Bi3In4Sb (P4mm, no. 99) / r2SCAN+rVV10 / unit cell volume: 241.0 Å³ / number of atoms in the cell: 8
As4Be3Ga4Te4Zn (P2221, no. 17) / r2SCAN+rVV10 / unit cell volume: 741.8 Å³ / number of formula units Z: 2
CdIn2Se4 (I-42m) / r2SCAN+rVV10 / unit cell volume (28 atoms): 796.9 Å³
AuMg4Pd3 (R-3m, no. 166) / r2SCAN+D3(BJ)-ATM / unit cell volume (hexagonal axes): 382.6 Å³ / number of atoms in the cell: 24
YHf8Al3 (P4/mmm) / r²SCAN / unit cell volume: 249.5 Å³ / number of formula units Z: 1
beta-cobalt sulfate / r2SCAN+U / unit cell volume: 274.3 Å³ / number of atoms in the cell: 24 / volume per atom: 11.43 Å³
K2IrCl2Br4 (C2/m) / PBEsol / unit cell volume (18 atoms): 500.6 Å³
O8PbSi2Zr (I-4, no. 82) / r2SCAN+rVV10 / unit cell volume (Z = 2): 244.1 Å³ / volume per atom: 10.17 Å³
BMg2Pd2Pt4 (I4/mmm, no. 139) / PET-OMAD-S (machine-learned potential) / unit cell volume: 259.6 Å³ / number of formula units Z: 2 / volume per atom: 14.42 Å³
Pb3SeTe2 (P-3m1, no. 164) / PBEsol / unit cell volume: 190.0 Å³ / number of atoms in the cell: 6
BaBi2S6 (C2/m, no. 12) / r²SCAN / unit cell volume: 543.3 Å³ / number of formula units Z: 2
TaVIr6 (Fm-3m) / r²SCAN / unit cell volume: 458.9 Å³ / number of atoms in the cell: 32 / volume per atom: 14.34 Å³
BrClK2 (P-6m2, no. 187) / PET-OMAD-S+D3(BJ) (machine-learned potential) / unit cell volume (4 atoms): 154.2 Å³ / volume per atom: 38.55 Å³
AgLi2Pb (F-43m, no. 216) / PET-OMAD-S (machine-learned potential) / unit cell volume: 292.1 Å³ / number of formula units Z: 4
MnN2Ti (P2/c, no. 13) / r²SCAN / unit cell volume: 80.24 Å³ / number of atoms in the cell: 8
O3ScTi (R-3c, no. 167) / PBEsol / unit cell volume (hexagonal axes): 320.4 Å³ / number of formula units Z: 6
chalcopyrite MgP2Sn / SevenNet-0+D3(BJ) (machine-learned potential) / unit cell volume (16 atoms): 394.3 Å³
AgHg2Pd4 (Immm, no. 71) / r²SCAN / unit cell volume (Z = 2): 233.5 Å³
VPd (Pnma) / MEAM (force field) / unit cell volume (Z = 8): 229.4 Å³
Mg2S4TeZn3 (R3m, no. 160) / LDA / unit cell volume (hexagonal axes): 647.5 Å³ / number of formula units Z: 3
Al2AuBaZn (I4mm, no. 107) / PBEsol / unit cell volume: 219.2 Å³ / number of atoms in the cell: 10 / volume per atom: 21.92 Å³
BiNbO4 (bismuth niobate) (Cmmm, no. 65) / MACE-MPA-0+D3(BJ) (machine-learned potential) / unit cell volume (12 atoms): 173.5 Å³
CdIn2Te4 (cadmium indium telluride) (Ama2, no. 40) / r²SCAN / unit cell volume: 1022 Å³ / number of atoms in the cell: 28 / volume per atom: 36.49 Å³
AsGeSb3SiZn2 (P1, no. 1) / HSE06 / unit cell volume: 212.3 Å³ / number of atoms in the cell: 8 / volume per atom: 26.54 Å³